Compound, Symmetry, Case, experiment, Theory, Result
BaCa₂AgF₈, P1̄, -, -, r2SCAN meta-GGA, isochoric molar heat capacity at 50 K 60 J/(mol K); isochoric molar heat capacity at 100 K 148 J/(mol K); isochoric molar heat capacity at 200 K 239 J/(mol K); isochoric molar heat capacity at 298 K 269 J/(mol K); isochoric molar heat capacity at 600 K 292 J/(mol K); isochoric molar heat capacity at 1000 K 296 J/(mol K)
NiBiTe, Pmn2₁, -, -, PBEsol+DMFT, Sommerfeld coefficient γ 5.874 mJ/(mol K²)
Mg2TaRh5B2, P4/mbm, -, -, r2SCAN meta-GGA, energy above the hull (EAH) 29 meV atom⁻¹; E_coh per atom 5.70 eV per atom; total DOS at the Fermi energy 0.24 per eV per atom; γ_band 5.5 mJ/(mol K²); density 9.56 g/cm3; formation enthalpy with spin-orbit coupling -0.608 eV per atom
Hf₃NbS₈, R3̄m, -, -, PBEsol+DMFT, Sommerfeld coefficient γ 13.56 mJ/(mol K²)
CaAuZn₂Ge, I4mm, -, -, r2SCAN meta-GGA, energy above the hull (EAH) 0.0 meV atom⁻¹; E_coh per atom 2.98 eV per atom; total DOS at the Fermi energy 0.28 per eV per atom; γ_band 3.35 mJ/(mol K²); density 7.59 g/cm3; formation enthalpy with spin-orbit coupling -0.523 eV per atom
Lu₂Sc₃S₆, C2/m, -, -, r2SCAN meta-GGA, energy above the hull (EAH) 0.0 meV atom⁻¹; E_coh per atom 5.73 eV per atom; total DOS at the Fermi energy 0.42 per eV per atom; γ_band 10.9 mJ/(mol K²); density 5.14 g/cm3
PuGa, Immm, -, -, r2SCAN meta-GGA, energy above the hull (EAH) 0.0 meV atom⁻¹; E_coh per atom 3.55 eV per atom; total DOS at the Fermi energy 1.24 per eV per atom; γ_band 5.86 mJ/(mol K²); density 11.71 g/cm3; formation enthalpy with spin-orbit coupling -0.491 eV per atom
zinc titanium nitride (ZnTiN₂), P3m1, -, -, "a learned potential, harmonic, at constant volume, without any electrons' part, on a structure that the potential relaxed and DFT didn't", "lattice specific heat Cv at 298 K (harmonic phonons, ML potential) 74.8 J/(mol K)"
VSnSe4, C2/m, -, -, PBEsol+DMFT, Sommerfeld coefficient γ 14.490 mJ/(mol K²)
La₄InGa₂, R3̄m, -, -, r2SCAN meta-GGA, energy above the hull (EAH) 112 meV atom⁻¹; E_coh per atom 3.90 eV per atom; total DOS at the Fermi energy 1.05 per eV per atom; γ_band 17.29 mJ/(mol K²); density 6.31 g/cm3
Pd₅Si₃, C2/c, -, -, r2SCAN meta-GGA, energy above the hull (EAH) 105 meV atom⁻¹; E_coh per atom 4.85 eV per atom; total DOS at the Fermi energy 0.26 per eV per atom; γ_band 4.96 mJ/(mol K²); density 8.86 g/cm3
CaPt₃O₆, C2/m, -, -, "r2SCAN, quasi-harmonic to first order, at constant pressure, with the electrons' part, if any", heat capacity at constant pressure at room temperature (r2SCAN) 191 J/(mol K)
Ba₂Rh₃Ir₂B₄, Fmmm, -, -, r2SCAN meta-GGA, energy above the hull (EAH) 7 meV atom⁻¹; E_coh per atom 5.96 eV per atom; total DOS at the Fermi energy 0.41 per eV per atom; γ_band 10.6 mJ/(mol K²); density 10.07 g/cm3; formation enthalpy with spin-orbit coupling -0.547 eV per atom
SrHfNiAs₂, I4̄m2, with the lattice vectors of SrTiNiAs₂, -, PBEsol+DMFT, Sommerfeld coefficient γ 0.520 mJ/(mol K²)
Y₂CO, R3̄m, -, -, r2SCAN meta-GGA, energy above the hull (EAH) 8 meV atom⁻¹; E_coh per atom 6.62 eV per atom; total DOS at the Fermi energy 0.02 per eV per atom; γ_band 0.20 mJ/(mol K²); density 5.57 g/cm3
CuPt₂Te₄, Cmmm, -, -, r2SCAN+rVV10, energy above the hull (EAH) 56 meV atom⁻¹; E_coh per atom 4.08 eV per atom; total DOS at the Fermi energy 0.28 per eV per atom; γ_band 4.69 mJ/(mol K²); density 9.23 g/cm3; formation enthalpy with spin-orbit coupling -0.288 eV per atom
W₂Ir₃B₅, Imm2, -, -, r2SCAN meta-GGA, energy above the hull (EAH) 0.0 meV atom⁻¹; E_coh per atom 7.20 eV per atom; total DOS at the Fermi energy 0.27 per eV per atom; γ_band 6.3 mJ/(mol K²); density 15.59 g/cm3; formation enthalpy with spin-orbit coupling -0.362 eV per atom
bismuth trifluoride (BiF₃), Pnma, -, BiF3 (phase not stated): heat capacity 85.8 J/(mol K) (298.15 K), r2SCAN meta-GGA, isochoric molar heat capacity at 50 K 24.0 J/(mol K); isochoric molar heat capacity at 100 K 54.4 J/(mol K); isochoric molar heat capacity at 200 K 81.6 J/(mol K); isochoric molar heat capacity at 298 K 90.4 J/(mol K); isochoric molar heat capacity at 600 K 97.2 J/(mol K); isochoric molar heat capacity at 1000 K 98.8 J/(mol K)
LaCu2In, Fm-3m, -, -, r2SCAN meta-GGA, energy above the hull (EAH) 67 meV atom⁻¹; E_coh per atom 3.82 eV per atom; total DOS at the Fermi energy 0.35 per eV per atom; γ_band 3.32 mJ/(mol K²); density 7.86 g/cm3
Co₂Mg₃, P3̄m1, with the lattice vectors of Co₂In₃, -, PBEsol+DMFT, Sommerfeld coefficient γ 37.225 mJ/(mol K²)
BaCuZn, P6₃/mmc, -, -, r2SCAN meta-GGA, energy above the hull (EAH) 55 meV atom⁻¹; E_coh per atom 2.56 eV per atom; total DOS at the Fermi energy 0.69 per eV per atom; γ_band 4.89 mJ/(mol K²); density 5.59 g/cm3
MgRhSi₂, P2₁/m, -, -, PBEsol+DMFT, Sommerfeld coefficient γ 3.192 mJ/(mol K²)
double perovskite Ba₂ScSbO₆, -, -, -, "r2SCAN, quasi-harmonic to first order, at constant pressure, with the electrons' part, if any", heat capacity at constant pressure at room temperature (r2SCAN) 205 J/(mol K)
AlZr3Ti2, P4/mmm, -, -, PBEsol+DMFT, Sommerfeld coefficient γ 24.564 mJ/(mol K²)
Zn₅Ga, P4/mmm, -, -, r2SCAN meta-GGA, energy above the hull (EAH) 51 meV atom⁻¹; E_coh per atom 1.65 eV per atom; total DOS at the Fermi energy 0.25 per eV per atom; γ_band 3.54 mJ/(mol K²); density 7.40 g/cm3
Y₄SiTe₃, P2/c, -, -, r2SCAN+rVV10, energy above the hull (EAH) 1 meV atom⁻¹; E_coh per atom 5.21 eV per atom; total DOS at the Fermi energy 0.36 per eV per atom; γ_band 6.80 mJ/(mol K²); density 5.64 g/cm3; formation enthalpy with spin-orbit coupling -1.491 eV per atom
Sc₄MgIn₃, Pmma, -, -, r2SCAN meta-GGA, energy above the hull (EAH) 25 meV atom⁻¹; E_coh per atom 3.57 eV per atom; total DOS at the Fermi energy 0.49 per eV per atom; γ_band 9.20 mJ/(mol K²); density 5.09 g/cm3
BaAgAuGeS₄, C2, -, -, r2SCAN+rVV10, isochoric molar heat capacity at 50 K 76.0 J/(mol K); isochoric molar heat capacity at 100 K 124.0 J/(mol K); isochoric molar heat capacity at 200 K 168.8 J/(mol K); isochoric molar heat capacity at 298 K 184.0 J/(mol K); isochoric molar heat capacity at 600 K 195.2 J/(mol K); isochoric molar heat capacity at 1000 K 197.6 J/(mol K)
SrCo₄Si₆, I4̄2m, -, -, r2SCAN meta-GGA, energy above the hull (EAH) 163 meV atom⁻¹; E_coh per atom 4.74 eV per atom; total DOS at the Fermi energy 0.36 per eV per atom; γ_band 9.2 mJ/(mol K²); density 5.29 g/cm3
FeSn2, I4/mcm, +1.5% shear strain between [100] and [001], -, PBEsol+DMFT, Sommerfeld coefficient γ 43.26 mJ/(mol K²)
MgPt₂, Pnma, -, -, r2SCAN meta-GGA, energy above the hull (EAH) 18 meV atom⁻¹; E_coh per atom 5.06 eV per atom; total DOS at the Fermi energy 0.43 per eV per atom; γ_band 3.06 mJ/(mol K²); density 14.93 g/cm3; formation enthalpy with spin-orbit coupling -0.669 eV per atom
RbCe₂Se₃, P6₃/mmc, -, -, r2SCAN+rVV10, energy above the hull (EAH) 15 meV atom⁻¹; E_coh per atom 4.98 eV per atom; total DOS at the Fermi energy 0.40 per eV per atom; γ_band 5.64 mJ/(mol K²); density 5.42 g/cm3